DFT results

Sr4MnFe3O12 (space group Im-3m) was studied in r²SCAN+U, where its permittivity at 633 nm (ε1) equals 2.6 and its permittivity at 633 nm (ε2) equals 4.3.